compound & space group & system & functional & remark & result \\
\hline
La$_{12}$SnGe$_{5}$ (lanthanum tin germanide) & No. 71 & - & r2SCAN & - & field gradient Vzz (Sn) 9.61 ×10²¹ V/m²; field gradient's asymmetry (Sn) 0.38 \\
stannite Cu2HgSiTe4 & I-42m & - & r2SCAN + spin-orbit coupling & The undoped crystal's own electrons and holes change the coefficient by 10 μV/K or more up to 10¹⁸ per cm³ at 300 K, up to 10¹⁹ at 600 K and up to 10²⁰ at 900 K, and the second set's often at heavier doping and lower temperature too. Those values, of which some even have their sign reversed, hang on the gap, and on giving electrons and holes the same relaxation time. r2SCAN usually makes a gap too narrow. HSE06 gives these bands a gap of 0.65 eV & undoped Seebeck coefficient (300 K) -151 μV/K; undoped Seebeck coefficient (600 K) -107 μV/K; undoped Seebeck coefficient (900 K) -90 μV/K \\
intermetallic YCuAg & No. 12 & - & r2SCAN & - & mean Bader charge (Y) 1.66 e; mean Bader charge (Cu) -0.80 e; mean Bader charge (Ag) -0.86 e \\
intermetallic ZrRhCu$_{2}$ & No. 139 & - & r2SCAN & metallic, and in good metals electrons carry most of the heat & electronic thermal conductivity by Wiedemann Franz at 300 K 59 W/(m K); bulk over shear modulus 3.48; longitudinal sound speed 5.06 km/s; transverse sound speed 2.31 km/s; mean sound speed 2.60 km/s; Debye temperature 318 K; minimum lattice thermal conductivity 0.91 W/(m K) \\
film of SrNb$_{4}$O$_{6}$(001) [P4/mmm] on InPS$_{4}$(100) [I$\bar{4}$] & - & - & r2SCAN+rVV10 & - & shortest distance across 2.94 Å; interface dipole -4.05 eV \\
K$_{2}$Ni$_{3}$S$_{4}$ (potassium nickel sulfide) & No. 70 & - & r2SCAN + spin-orbit coupling & The undoped crystal's own electrons and holes change the coefficient by 10 μV/K or more up to 10¹⁸ per cm³ at 600 K and up to 10¹⁹ at 900 K, and the second set's often at heavier doping and lower temperature too. Those values, of which some even have their sign reversed, hang on the gap, and on giving electrons and holes the same relaxation time. r2SCAN usually makes a gap too narrow. HSE06 gives these bands a gap of 2.20 eV & undoped conductivity over relaxation time (a, 600 K) 0.0016 ×10¹⁸ per Ω m s; undoped conductivity over relaxation time (a, 900 K) 0.054 ×10¹⁸ per Ω m s; undoped conductivity over relaxation time (b, 600 K) 0.0021 ×10¹⁸ per Ω m s; undoped conductivity over relaxation time (b, 900 K) 0.066 ×10¹⁸ per Ω m s; undoped conductivity over relaxation time (c, 600 K) 0.0012 ×10¹⁸ per Ω m s \\
Ga$_{2}$AlNP$_{2}$ & No. 44 & - & N12 & - & lowest optical phonon at the zone centre (negative if imaginary) 113.5 cm⁻¹ \\
InP(100) [F$\bar{4}$3m]/Ba$_{2}$CaWO$_{6}$(001) [I4/m], lattice match 2 & - & - & r2SCAN+rVV10 with HSE06 band edges & - & valence offset (film less substrate) 2.27 eV; conduction offset (film less substrate) -0.592 eV \\
MgO (magnesium oxide) & - & H$_\text{i}$-N$_\text{O}$ associate & r2SCAN & N_O–H_i(+4) may not be converged & metastable transition level above valence band (+4/+3) -0.85 eV \\
LaYSe$_{2}$ (lanthanum yttrium selenide) & No. 166 & - & r2SCAN+rVV10 & - & bulk modulus 81 GPa \\
VSSe & No. 156 & - & AM05 & - & density of states within about 0.4 eV of the Fermi level 0.619 states/eV per atom; spin polarisation near the Fermi level -8.48 %; largest spin moment on one atom 0.573 μB \\
intermetallic RhCo$_{4}$Ga$_{5}$ & No. 123 & - & PBEsol & - & computed band gap 0.0 eV \\
MoFeGe (molybdenum iron germanide) & No. 62 & double counting: fixed, bands: pbesol, kelvin: 600 & PBEsol+DMFT at 600 K with a fixed double counting & - & magnetic ions' share of the states at the poorer edge of the gap by DMFT, taken as 0 if there is no gap or a wide band sets it 0.00 % \\
LaBiSe & I4/mmm & - & r2SCAN+rVV10 & - & mean Bader basin volume (La) 22.6 Å³; mean Bader basin volume (Bi) 32.5 Å³; mean Bader basin volume (Se) 32.9 Å³ \\
film of PbF$_{4}$(001) [I4/mmm] on MoTe$_{2}$(0001) [P6$_{3}$/mmc] & - & - & r2SCAN+rVV10 & - & work of separation 0.487 J/m²; shortest distance across 2.84 Å \\
YScPt6 & P4/mmm & - & r2SCAN & - & states at Fermi level with spin-orbit coupling 0.75 per eV per atom; cohesive energy with spin-orbit coupling 5.91 eV/atom \\